With r²SCAN+rVV10, we obtain for tetragonal LiAg2AsSe4 in I-4 an electron effective mass m* of 0.34 m0.
Calculations on monoclinic SbAsTe3 in C2/m with r²SCAN+rVV10 yield a zz component of the Sb electric-field-gradient tensor in its principal axis system of 3.61 ×10²¹ V/m², a ηQ(Sb) of 0.10, an absolute value of the nuclear quadrupole coupling constant of antimony of 47.5 MHz, a highest pure quadrupole resonance frequency of antimony of 14.2 MHz, a zz component of the As electric-field-gradient tensor in its principal axis system of -10.8 ×10²¹ V/m² and a ηQ(As) of 0.01.
Calculations on orthorhombic Sr2Cr2F10·H2O in Cmce with r²SCAN+U shifted to the HSE06 gap yield a photon energy hν at the 1 per micron onset of direct absorption of 6.07 eV, a calculated offset of the absorption onset above the band gap of 0.84 eV, a photon energy hν at the 10 per micron onset of direct absorption of 7.81 eV, a direct contribution to the absorption coefficient at 589 nm of 0.00 per μm and a maximum theoretical PV efficiency for a 0.5-micrometer-thick absorber (direct absorption only) of 0.0 %.
Calculations on an YIn3/In2AsP(001) Schottky contact with r2SCAN yield a γ_int of 0.06 J m-2.
With PET-MAD-S 1.6 (machine-learned potential), we obtain for Ag3SO4F in P-43m a volume per atom of 14 Å³ per atom.
With HSE06, we obtain for tetragonal Na4USe5 in I4/m a calculated Eg (direct) of 1.63 eV, a calculated band gap with SOC of 1.20 eV and a calculated minimum vertical band gap in the presence of SOC of 1.23 eV.
With r2SCAN, we obtain for YMnSi2 in Cmcm a heat of formation of -0.6 eV/atom.
Calculations on tetragonal Eu2MgWO6 in I4/m with r2SCAN yield a heat of formation of -3.0 eV/atom.